We ran r2SCAN+rVV10 on CsNa2Cu2Cl6 (space group P-1) and found that its hull distance is 93 meV/atom, its E_coh per atom is 3.22 eV per atom, its Fermi-level density of states is 0.56 per eV per atom, its unrenormalised electronic heat capacity coefficient is 14.4 mJ/(mol K²) and its theoretical density is 2.95 g/cm³.
We ran r2SCAN+rVV10 on trigonal Ba3TeSe2 (space group P-3m1) and found that its CV,m at 50 K is 86.4 J/(mol K), its CV,m at 100 K is 128.4 J/(mol K), its CV,m at 200 K is 144.0 J/(mol K), its CV,m at 298 K is 147.0 J/(mol K), its CV,m at 600 K is 148.8 J/(mol K) and its CV,m at 1000 K is 149.4 J/(mol K).